Simulation summary

hexagonal Y3Mg3CuAgGa [P-6, No. 174]
functional: r2SCAN
real part ε1 of the complex permittivity for 633 nm light: -8.5
optical dielectric constant (imaginary part, 633 nm): 19

monoclinic VRh4Pt2 [C2/m, No. 12]
functional: r2SCAN
real part ε1 of the complex permittivity for 633 nm light: -31
optical dielectric constant (imaginary part, 633 nm): 41

monoclinic Zr2V4Si3C3 [C2/c, No. 15]
functional: r2SCAN
real part ε1 of the complex permittivity for 633 nm light: 0.44
optical dielectric constant (imaginary part, 633 nm): 18

tetragonal Sr2Ir3ZnGa4 [P-4m2, No. 115]
functional: r2SCAN
real part ε1 of the complex permittivity for 633 nm light: -5.5
optical dielectric constant (imaginary part, 633 nm): 17